DFT results

1. Mg5 S4 Te1 [I-4m2, no. 119]: DFT-PBEsol cell volume 488.1 Å³, number of formula units Z 2
2. O6 Sc3 Zr1 [P21/m, no. 11]: DFT-HSE06 cell volume V (20 atoms) 220.1 Å³, volume per atom 11.00 Å³
3. In1 Li1 Se2 [P-4m2, no. 115]: DFT-PBEsol unit-cell volume 102.6 Å³, number of atoms in the cell 4
4. Ti6Si8TeS [Imm2]: DFT-r2SCAN unit cell volume (32 atoms) 500.2 Å³